Computed values

Q: What does r2SCAN with HSE06 band edges give for interstitial magnesium in antifluorite Mg2C (under the most favorable growth conditions for the defect) (remark: further charges may be stable)?
A: The defect formation energy of the +2 charge state for EF at the valence band edge is 1.39 eV, the defect formation energy of the +1 charge state for EF at the valence band edge is 2.72 eV and the defect formation energy of the 0 charge state for EF at the valence band edge is 4.11 eV.

Q: What does r2SCAN with HSE06 band edges give for a substitutional lanthanum impurity at the strontium site in rhombohedral Ba2SrWO6 (#148) (under the most favorable growth conditions for the defect) (remark: further charges may be stable)?
A: The defect formation energy of the +1 charge state for EF at the valence band edge is -3.79 eV.

Task: estimate the r2SCAN with HSE06 band edges result for Mg on Cu's site in Cu3VSe4 (P-43m) (in the growth that favours it most).
Answer: defect formation energy of the +1 charge state for EF at the valence band edge 0.47 eV and defect formation energy of the 0 charge state for EF at the valence band edge 1.25 eV

Q: What does r2SCAN with HSE06 band edges give for the lithium interstitial in rutile MgF2 (#136) (under the most favorable growth conditions for the defect) (remark: further charges may be stable)?
A: The defect formation energy of the +1 charge state for EF at the valence band edge is -6.10 eV.

Q: What does r2SCAN with HSE06 band edges give for Mg on Sc's site in ScInO3 (R-3) (in the growth that favours it most)?
A: The defect formation energy of the +2 charge state for EF at the valence band edge is 1.28 eV, the defect formation energy of the 0 charge state for EF at the valence band edge is 1.76 eV and the defect formation energy of the -1 charge state for EF at the valence band edge is 2.77 eV.

Q: What does r2SCAN+rVV10 with HSE06 band edges give for the copper interstitial in CdI2-type NiO2 (at the chemical potentials of the host's decomposition phases) (remark: further charges may be stable)?
A: The defect formation energy of the +2 charge state for EF at the valence band edge is -2.26 eV.

Q: What does r2SCAN with HSE06 band edges give for a substitutional chlorine impurity at the oxygen site in orthorhombic ordered Sr0.75Ca0.25O (#65) (4h position, fractional coordinates 0.26, 0, 0.5, optimal growth conditions for forming this defect)?
A: The defect formation energy of the +1 charge state for EF at the valence band edge is -2.55 eV and the defect formation energy of the 0 charge state for EF at the valence band edge is 2.24 eV.

Task: estimate the r2SCAN+rVV10 with HSE06 band edges result for a substitutional strontium impurity at the potassium site in orthorhombic KF·2H2O (#26) (under the most favorable growth conditions for the defect).
Answer: defect formation energy of the +1 charge state for EF at the valence band edge -3.14 eV and defect formation energy of the -1 charge state for EF at the valence band edge 8.58 eV